Computed values

Crystal	Symmetry	System	Theory	Remark	Result
MoO3	P6_3/m, no. 176	point defect Cl_O, site 6h at 0.01 0.28 0.25	r2SCAN with HSE06 band edges	further charges may be stable	charge-state transition level (0/+1) referenced to the VBM 2.80 eV; donor ionization energy (0/+1) 1.52 eV
Al3NPAs	Imm2	-3% biaxial strain in the (001) plane	PBEsol0	-	calculated Eg 1.21 eV
La2Rh3ZnSb4	P-4m2, no. 115	-	r²SCAN	-	La 5d orbital occupancy per atom 2.2; occupied La 5d band center relative to the Fermi level -2.53 eV; La 4f orbital occupancy per atom 0.2; occupied La 4f band center relative to the Fermi level -1.60 eV; Rh 4d orbital occupancy per atom 8.5; occupied Rh 4d band center relative to the Fermi level -2.61 eV
YbBr2	Pbcn, no. 60	-	derived from first-order quasi-harmonic phonons in HSE06 (with r2SCAN's k-mesh correction)	-	thermal expansion mismatch (HSE06 mean αL at 300 K vs. 17 × 10⁻⁶/K) 1.17 ×10⁻⁶ K⁻¹
Ir2B3	P6_3/mmc, no. 194	-	r²SCAN	-	ρλ along the worst axis 62.3 ×10⁻¹⁶ Ω m²
sinnerite (Cu6As4S9)	-	-	an optimally tuned hybrid (PBE-based)	-	tuned fraction of short-range exact exchange 24.6 %; ⟨r²⟩ − ⟨r⟩² of the Wannier function used for tuning 0.75 Å²
Y4Pd2InGe4	C2/m	gap: HSE06	Meep, on r2SCAN	-	mask's best-focus shift between two pitches 8.4 nm; contrast of the reticle's dense line/space pattern 94.6 %
Pm-3m HoTl(100) on F-43m BeS(110)	-	-	r2SCAN+rVV10	this method failed a lab check: work of separation	work of separation 1.39 J m⁻²
Zn4MnSe5	R3m, no. 160	-	r²SCAN	-	EFG tensor eigenvalue Vzz for Mn -0.43 ×10²¹ V/m²; EFG asymmetry (Mn) 0.79; unsigned quadrupole coupling constant (QCC) of Mn 3.42 MHz; max. NQR freq. (Mn) 0.937 MHz
TiVRh6	P4/mmm, no. 123	-	r²SCAN	-	average Bader volume of Ti 8.9 Å3; average Bader volume of V 9.1 Å3; average Bader volume of Rh 15.3 Å3
La2Ti2O7	C2/m, no. 12	-	r²SCAN	-	O 2p orbital occupancy per atom 4.8; centroid of the occupied O 2p PDOS (E_VBM = 0) -1.51 eV
CdSe	R3m, no. 160	-	r2SCAN+rVV10	-	square root of the per-axis mean-square displacement (MSD) of Cd at 298 K 0.151 Å; square root of the per-axis mean-square displacement (MSD) of Se at 298 K 0.132 Å